DFT results

Compound  Symmetry  Theory  Volume of the unit cell (Z = 2) [Å³]  Volume per atom [Å³]
CsBaSb  P6$_{3}$/mmc, #194  TPSS  256.2  42.71